Calculated properties

formula & symmetry & system & functional & remark & result \\
\hline
CsRbNaCl3 & P21/m, no. 11 & - & r²SCAN+rVV10 & - & ΔE(VB1–VB2) 0.02 eV \\
LaY3Ni2 & C2/m, no. 12 & - & r2SCAN meta-GGA & - & EFG Vzz (La) 8.22 ×10²¹ V/m²; quadrupole asymmetry parameter for lanthanum 0.99; magnitude of the La quadrupole coupling constant 41.0 MHz; highest La NQR frequency 7.85 MHz \\
Ca2YSn9 & P4/mmm, no. 123 & - & r2SCAN meta-GGA & - & formation enthalpy -0.38 eV/atom \\
BaZrO3 & Imma, no. 74 & electrons & r²SCAN + SOC & - & thermoelectric power at 900 K and a carrier density of 1e+18 cm⁻³ -698 uV/K; thermoelectric power at 900 K and a carrier density of 1e+19 cm⁻³ -500 uV/K; thermoelectric power at 900 K and a carrier density of 1e+20 cm⁻³ -306 uV/K; thermoelectric power at 900 K and a carrier density of 1e+21 cm⁻³ -136 uV/K \\
Cu3GaTe2I2 & P-4m2 & - & r2SCAN meta-GGA & - & formation enthalpy -0.27 eV/atom \\
Bi3B4Br5(110) surface & P1, no. 1 & - & r²SCAN+rVV10 & - & E_surf 0.18 J/m2 \\
CdZnO2 & P-4m2, no. 115 & holes & HSE06 + SOC & - & thermoelectric power at 300 K and a carrier density of 1e+18 cm⁻³ 612 uV/K; thermoelectric power at 300 K and a carrier density of 1e+19 cm⁻³ 414 uV/K; thermoelectric power at 300 K and a carrier density of 1e+20 cm⁻³ 224 uV/K; thermoelectric power at 300 K and a carrier density of 1e+21 cm⁻³ 87 uV/K \\
K2U7O22 & Pbam & - & r²SCAN shifted to the HSE06 gap & - & energy at which direct absorption first reaches 1 per micrometre 3.73 eV; theoretical offset of the absorption onset above the band gap 0.28 eV; energy at which direct absorption first reaches 10 per micrometre 4.19 eV; coefficient of direct absorption for 589 nm light 0.00 per μm; ideal solar cell efficiency for a 0.5 μm thick absorber with direct absorption only 0.7 % \\
HfZrO4 & Pc, no. 7 & O_i–F_O center, an ordered alloy & r2SCAN meta-GGA & the host may rearrange around F_O–O_i(+1) & binding energy ((F_O-O_i)[+1] from F_O[+1] + O_i[0], energy released on pairing) 0.13 eV \\
Cs3Pb2(CO3)3I & C2/m, no. 12 & - & r2SCAN meta-GGA & - & pressure coefficient of the band gap dE_g/dP -40.7 meV/GPa; theoretical volumetric deformation potential of the energy gap 0.63 eV; theoretical dE_g^dir/d ln V -0.09 eV; bulk modulus 15.5 GPa \\
hexagonal SrNiO3 & P63/mmc, no. 194 & +1.6% biaxial strain in the (11-20) plane & DFT (PBEsol) & - & strain energy Es 4.265 meV atom⁻¹; mean biaxial stress (tension positive) 3.558 GPa \\
C9H13NO5 & P-1 & - & r²SCAN+rVV10 shifted to the HSE06 gap & - & RI (long-wavelength limit) 1.66; electronic part of the relative permittivity (εel) 2.74; refractive index n (λ = 589 nm) 1.69; long-wavelength birefringence 0.269; Δn(589 nm) 0.312; Abbe no. 27 \\